Calculated properties

Formula  Space group  System  Functional  Remark  Result  measured
Ca$_3$InGa  Cmcm  -  r2SCAN  -  energy width ΔE of the hyperbolic window 0.00 eV; average interband ε₂ between 800 and 2500 nm 26  -
diindium tritelluride (In$_2$Te$_3$)  P$\bar{3}$m1  -  HSE06+D3  -  theoretical density 6.95 g/cc; decomposition energy ΔE$_d$ (compound minus competing phases) 48 meV per atom  In2Te3 (β, sphalerite, F-43m): density = 5.73 g/cm³
Ga4TeSe3  Cm  -  r2SCAN+D3(BJ)  -  V/N 26.2 Å³/atom  -
CuCr4Se8  F-43m  -  r2SCAN  -  bare plasma frequency ω$_{pl}$ 2.27 eV; v$_F$,rms 3.12 ×10⁵ m/s; ρλ 33.5 ×10⁻¹⁶ Ω m²; transport spin polarization P$_t$ -28 %  -
La$_2$IrCu  Amm2  -  r2SCAN  -  L* value 78; CIELAB a* 3; color parameter b* 2; chroma in the CIE L*a*b* colour space 3  -
CoAsO4  C2/m  at 6 GPa  MACE-MPA-0+D3(BJ) (machine-learned potential)  -  lowest zone-centre optic mode frequency (negative when imaginary) 196.3 1/cm  -
amorphous Ge20Ag19Te61  -  -  r2SCAN+rVV10  a learned potential made the glass; its conductivities tend to be high  Cahill-Watson-Pohl minimum thermal conductivity at room temperature 0.30 W/m-K; high-temperature minimum thermal conductivity (Cahill model) 0.31 W/m-K; longitudinal elastic wave speed 2.61 km/s; transverse sound speed c$_T$ 1.36 km/s  -
Sc$_3$Cu$_8$Zn  R3m  -  r2SCAN  -  V/N 14.2 Å³/atom  -
V$_2$NbNi  P4/mmm  -  MACE-MPA-0 (machine-learned potential)  -  arithmetic mean of the Voigt and Reuss shear moduli 35.01 GPa; E$_{VRH}$ 98.32 GPa; elastic constant C$_{11}$ 227.4 GPa; elastic constant C$_{12}$ 175.2 GPa; elastic constant C$_{13}$ 125.6 GPa; elastic constant C$_{33}$ 236.3 GPa  -
Zr$_3$GeN$_2$  P6$_3$/mmc  -  r2SCAN  -  principal EFG component V$_{zz}$ at the Ge site -20.2 ×10²¹ V/m²; Ge-site field-gradient asymmetry parameter 0.00; magnitude of the Ge quadrupole coupling constant 96.0 MHz; highest zero-field quadrupole resonance frequency of the Ge nuclei 16.0 MHz; principal EFG component V$_{zz}$ at the N site -0.23 ×10²¹ V/m²; N-site field-gradient asymmetry parameter 0.00  -
HgCdS$_2$  Pna2$_1$  missing Cd atom (VCd), in the growth environment that most promotes this defect  r2SCAN+rVV10 with HSE06 band edges  -  defect formation energy ΔH$_D$,q (q = -2, E$_F$ = E$_V$) 3.28 eV  -
Sc$_2$In  P6$_3$/mmc  -  r2SCAN  metallic, and in good metals electrons carry most of the heat  Pugh's ratio B/G 1.68; compressional wave velocity 5.08 km/s; transverse speed of sound 2.93 km/s; average sound speed v$_{avg}$ 3.25 km/s; Debye temperature (Θ$_D$) 341 K; minimum lattice contribution to the thermal conductivity 0.75 W/m-K  -
MgNiPdO$_4$  Imma  -  r2SCAN+U  -  average on-site plus induced spin moment μ$_s$ per Ni 2 μB  -
GdTi$_2$O$_5$ (100)  Pbam  top layer 2 O, then Gd  r2SCAN+U  -  atom-projected moment m of the Gd atoms closest to the surface 6.79 μB; atom-projected moment m of the Ti atoms closest to the surface 0.47 μB  -
Ge$_3$O$_4$  P4$_2$/mbc  S-on-O substitution (SO), Wyckoff position 8g (0.33, 0.83, 0.25), chemical potential limit giving the lowest defect formation energy  r2SCAN with HSE06 band edges  further charges may be stable  defect formation energy ΔH$_D$,q (q = 0, E$_F$ = E$_V$) 1.38 eV; defect formation energy ΔH$_D$,q (q = -2, E$_F$ = E$_V$) 7.06 eV  -
Ba$_2$PdPtIn$_4$  Amm2  -  r2SCAN  -  stiffness matrix element C$_{44}$ 22.2 GPa; stiffness matrix element C$_{55}$ 20.3 GPa; stiffness matrix element C$_{66}$ 43.3 GPa  -
Pd$_{13}$Te$_3$  Fd$\bar{3}$m  Ni-on-Pd substitution (NiPd) (next to 1 Te), 1 in every 26 substituted  r2SCAN+rVV10  -  ΔE$_{sub}$ 0.60 eV  -
GdPtAl  Pnma  -  r2SCAN  -  principal EFG component V$_{zz}$ at the Gd site 11.4 ×10²¹ V/m²; Gd-site field-gradient asymmetry parameter 0.07; magnitude of the Gd quadrupole coupling constant 350 MHz; highest zero-field quadrupole resonance frequency of the Gd nuclei 175 MHz; principal EFG component V$_{zz}$ at the Al site -1.08 ×10²¹ V/m²; Al-site field-gradient asymmetry parameter 0.46  -
cubic Li$_2$O(111)/cubic Si(100) stack  -  -  r2SCAN+rVV10  -  minimum atom–atom distance between film and substrate 1.71 Å; interfacial dipole energy -3.96 eV  -
MgNb$_2$Ir$_3$  P4/mmm  -  r2SCAN+SOC  doubtful: it includes the strain energy of another functional's geometry  ΔH$_f$ -0.54 eV per atom  -
KNa$_2$Sb  R3m  -  OFR2  -  computed direct band gap 0.394 eV  KNa2Sb (cubic, Fm-3m): band gap = 1.0 eV (p-type photocathode)
CsGdSeS  P2/m  (1,1) superlattice  MACE-MPA-0+D3(BJ) (machine-learned potential)  -  arithmetic mean of the Voigt and Reuss shear moduli 23.68 GPa; E$_{VRH}$ 58.69 GPa; ν$_H$ 0.239; polycrystalline P-wave velocity 3.582 km/s; shear sound speed (polycrystalline) 2.097 km/s; Θ$_D$ (elastic) 220.5 K  -
SrAcCuO$_4$  Cmcm  -  r2SCAN  -  ΔE$_{hull}$ 0.0 meV per atom; E$_{coh}$ 5.42 eV per atom; theoretical density 7.65 g/cc; formation energy per atom including spin-orbit coupling -2.480 eV per atom  -
Ba$_2$LaRu$_3$O$_{12}$  C2/m  -  r2SCAN  -  V/N 13.7 Å³/atom  -